TiAu₄In [Pmmm] by r²SCAN -> worst-axis ρ_0λ 31.9 ×10⁻¹⁶ Ω m², transport spin polarisation -32 %
SrWF₆ [P312] by BEEF-vdW -> average volume per atom 18 Å^3/atom
MgTi₂O₄ [P2₁] by r²SCAN+U -> 3d orbital population per Ti atom (occupied states) 2.2, VBM-referenced center of mass of the occupied Ti 3d partial DOS -3.54 eV, 2p orbital population per O atom (occupied states) 5.1, VBM-referenced center of mass of the occupied O 2p partial DOS -5.10 eV
Mo₂S₃Te [C2/m], nanosheet, 3L by r²SCAN+D3(BJ)-ATM -> cleaving energy 0.3 J m⁻²